DFT results

r2SCAN+D3(BJ) run on ZrSHCl (R3m), -1.2% uniaxial strain along [1-100] finished: lowest Γ-point phonon frequency excluding acoustic modes (imaginary reported as negative) = 186.1 cm^-1
a learned potential run on melt-quenched amorphous Si0.07Sb0.25Te0.129Se0.551 (remark: the network and its density may be an artifact of the potential) finished: density (d) = 4.835 g cm⁻³, atomic number density = 31.516 atoms/nm³